With SCAN, we obtain for W6IrAl (Pm-3, no. 200) a density of states N(E) averaged over approximately EF ± 0.4 eV of 0.721 states/eV per atom.
With r2SCAN+rVV10, we obtain for Sn-119 Moessbauer spectrometry of RbNpSnTe3 (P2_1/m, no. 11) an isomeric shift of Sn referred to CaSnO3 or SnO2 of 2.87 mm/s, a quadrupole splitting ΔEQ of Sn of 0.76 mm/s, a main component Vzz of the EFG tensor at Sn of -8.89 ×10²¹ V/m² and an asymmetry parameter η of the Sn EFG tensor of 0.42.